Computed values

Within SevenNet-l3i5 (machine-learned potential), PtCu4 in Immm, #71 is found to have a volume of the unit cell (Z = 2) of 126.0 Å³.

Within r2SCAN meta-GGA, NaYMnO4 in Pbcm, #57 is found to have a volume of the unit cell of 326.8 Å³ and a number of atoms in the cell of 28.

Within r2SCAN+rVV10, Ti2Bi2N in R-3m, #166 is found to have a volume of the unit cell (hexagonal axes, 15 atoms) of 293.7 Å³.

LaIrGa3 in I4mm, #107 was studied in vdW-DF2, where its volume of the unit cell (Z = 2) equals 225.4 Å³.

Ga2AsSb in Pmm2 was studied in r2SCAN meta-GGA, where its volume of the unit cell equals 308.5 Å³ and its number of formula units Z equals 3.

Mn4GaSn in Cmmm, #65 was studied in SevenNet-l3i5 (machine-learned potential) (remark: doubtful: it relaxed to a cell whose proportions differ from the given one's by over 8%), where its volume of the unit cell equals 165.6 Å³ and its number of formula units Z equals 2.

Within r2SCAN+rVV10, Ba3As4 in Fdd2, #43 is found to have a volume of the unit cell of 1831 Å³, a number of atoms in the cell of 56 and a volume per atom of 32.70 Å³.

Within SevenNet-l3i5 (machine-learned potential), Ba3GeO in Pm-3m, #221 is found to have a volume of the unit cell (Z = 1) of 163.5 Å³.

Within r2SCAN+rVV10, K6YZr4Se10 in P-1, #2 is found to have a volume of the unit cell (Z = 2) of 1153 Å³.

Within MACE-MPA-0 (machine-learned potential), sulvanite-type copper tantalum sulfide in P-43m, #215 is found to have a volume of the unit cell (8 atoms) of 171.3 Å³.

Within r2SCAN meta-GGA, Pb2ZrTiO6 (lead zirconate titanate 50/50) in Cm, #8 is found to have a volume of the unit cell (20 atoms) of 276.2 Å³.

GdGa3O6 in C2/m, #12 was studied in HSE06 hybrid DFT, where its volume of the unit cell (20 atoms) equals 251.0 Å³.

Within r2SCAN+rVV10, Rb2LaPaTe4 in P2/m is found to have a volume of the unit cell of 312.7 Å³ and a number of formula units Z of 1.

BiSn2Se2Br3 in Cmc21, #36 was studied in r2SCAN+rVV10, where its volume of the unit cell (32 atoms) equals 1005 Å³.

beta-Mg3As2 in P-3m1 was studied in PBEsol+D3(BJ), where its volume of the unit cell equals 100.6 Å³ and its number of atoms in the cell equals 5.

Within GFN1-xTB (tight binding), Al4P2AsSb in R3m, #160 is found to have a volume of the unit cell (hexagonal axes) of 532.3 Å³ and a number of formula units Z of 3.

Within DFT (PBEsol), Mn2Co2N in Cmmm, #65 is found to have a volume of the unit cell of 99.20 Å³ and a number of atoms in the cell of 10.

Within SevenNet-0 (machine-learned potential), TaPd in P4/mmm is found to have a volume of the unit cell of 33.17 Å³ and a number of atoms in the cell of 2.

PdO2F in C2221, #20 was studied in PET-OMAD-S (machine-learned potential), where its volume of the unit cell (16 atoms) equals 181.4 Å³.

Within r2SCAN+U, Ti8O11 in P1, #1 is found to have a volume of the unit cell of 211.5 Å³, a number of atoms in the cell of 19 and a volume per atom of 11.13 Å³.

IrIn2 in C2/m, #12 was studied in HSE06 hybrid DFT, where its volume of the unit cell equals 239.3 Å³ and its number of atoms in the cell equals 12.

Within HSE06 hybrid DFT, CuZnBS3 in C2221 is found to have a volume of the unit cell of 383.8 Å³ and a number of formula units Z of 4.

LiBSiS4 in I-4, #82 was studied in r2SCAN meta-GGA, where its volume of the unit cell equals 256.0 Å³ and its number of formula units Z equals 2.

ZrTiZn4 in F-43m, #216 was studied in r2SCAN meta-GGA, where its volume of the unit cell (24 atoms) equals 376.7 Å³.